Calculated properties

Within r2SCAN meta-GGA, V3PtN (Pm-3m) is found to have a N(E<sub>F</sub>) with SOC of 0.40 per eV per atom and a cohesive energy including spin-orbit coupling of 5.69 eV per atom.

Y5Cu2Te (I4/mcm) was studied in r2SCAN meta-GGA, where its N(E<sub>F</sub>) with SOC equals 0.57 per eV per atom.

Within r2SCAN meta-GGA, GaPtMg (P6<sub>3</sub>/mmc, no. 194) is found to have a N(E<sub>F</sub>) with SOC of 0.30 per eV per atom.

Ti2Au3Zn3 (R3m) was studied in r2SCAN meta-GGA, where its N(E<sub>F</sub>) with SOC equals 0.30 per eV per atom.

Within r2SCAN meta-GGA, Zr2PdAu (P4/mmm) is found to have a N(E<sub>F</sub>) with SOC of 0.96 per eV per atom.

TaAgAl2 (P4/mmm) was studied in r2SCAN meta-GGA, where its N(E<sub>F</sub>) with SOC equals 0.24 per eV per atom.

Sn<sub>3</sub>Mg (P6<sub>3</sub>/mmc, no. 194) was studied in r2SCAN meta-GGA, where its N(E<sub>F</sub>) with SOC equals 0.49 per eV per atom.

InRhU (P-62m, no. 189) was studied in r2SCAN meta-GGA, where its N(E<sub>F</sub>) with SOC equals 0.87 per eV per atom.